DFT results

| formula | symmetry | functional | calculated band gap E_g [eV] |
|---|---|---|---|
| hexagonal As4Bi2Ca3Sr3 | No. 189 | r2SCANh | 0.31 |